Calculated properties

crystal & space group & system & lab value & method & remark & theoretical band-gap energy [eV] \\
\hline
GdSBr & P21/c & - & - & DFT-HSE06 & - & 3.56 \\
8H-silicon carbide & - & +1.8% shear deformation between [11$\bar{2}$0] and [1$\bar{1}$00] & unstrained SiC (8H, P63mc): band gap 2.86 eV (indirect, exciton gap) & CAM-B3LYP & - & 5.75 \\
ZnBi2Se4 & R3m & - & - & r2SCAN+rVV10 & - & 0.52 \\
Au$_{2}$Cu & P4/nmm, tetragonal & - & - & DFT-r2SCAN & - & 0.00 \\
Ti$_{3}$Fe$_{4}$Ga & P4/mmm, tetragonal & (110) slab, slab thickness = 4.1 Å & - & DFT-PBEsol & doubtful & 0.00 \\
MnLi2H5 & No. 31 & - & - & DFT-HSE06 & - & 1.47 \\
L11 PtPd & - & - & - & PBEsol+SOC & - & 0.00 \\
Y$_{2}$SiS & I4$_{1}$/amd, tetragonal & - & - & DFT-HSE06 & - & 0.00 \\
BaPdGa & P2$_{1}$/c, monoclinic & - & - & DFT-r2SCAN & - & 0.00 \\
SrZnBr4 & I41/a & - & - & DFT-HSE06 & - & 4.70 \\
Sc2In2GaN5 & R-3m & - & - & GW (G0W0 from HSE06) & - & 2.94 \\
SrSi$_{2}$O$_{5}$ & Pnma, orthorhombic & - & - & DFT-HSE06 & - & 6.61 \\
SrAg$_{2}$Se$_{2}$ & P$\bar{3}$m1, trigonal & in the unit cell of SrAg$_{2}$S$_{2}$ & - & rSCAN & - & 1.12 \\
HgMoTe$_{2}$ & P$\bar{6}$m2, hexagonal & - & - & r2SCAN+rVV10 & - & 1.17 \\
Zr$_{3}$TiMo$_{2}$N$_{6}$ & C2/m, monoclinic & - & - & DFT-r2SCAN & - & 0.00 \\
cesium chromate & Pnma, orthorhombic & - & - & DFT-HSE06 & - & 4.66 \\
GaB$_{2}$P$_{3}$ & P3m1, trigonal & under biaxial strain of +1.6% in the (0001) plane, other dimensions fixed & - & DFT-HSE06 & - & 0.96 \\
Zr$_{4}$SnC$_{2}$As & P$\bar{6}$m2, hexagonal & - & - & HSE03 & - & 0.00 \\
CsYCdTe$_{3}$ & Cmcm, orthorhombic & - & - & DFT-HSE06 & - & 2.24 \\
strontium hexafluorogermanate & Fm$\bar{3}$m, cubic & (111)-plane biaxial strain: +1.2% & - & DFT-HSE06 & - & 8.64 \\
OsZn$_{15}$Sn$_{16}$Sb$_{32}$ & P$\bar{4}$, tetragonal & - & - & DFT-PBEsol & - & 0.00 \\
Hg$_{2}$Pb$_{3}$SnS$_{6}$ & P3m1, trigonal & - & - & r2SCANh & - & 0.58 \\
RbAuSe & Cmcm, orthorhombic & - & - & DFT-HSE06 & - & 2.69 \\
C$_{8}$H$_{10}$P$_{2}$ & P2$_{1}$/c, monoclinic & at p = 1 GPa & - & HSE06+D3(BJ) & - & 4.31 \\